| compound | symmetry | method | shear modulus [GPa] | elastic modulus (E) [GPa] | negative ratio of transverse to axial strain | ρ [g/cm³] | incompressibility K [GPa] | universal anisotropy |
|---|---|---|---|---|---|---|---|---|
| ZrFe₄B₂ | No. 136 | DFT (r2SCAN) | 110 | 275 | 0.25 | 7.24 | 185 | 0.25 |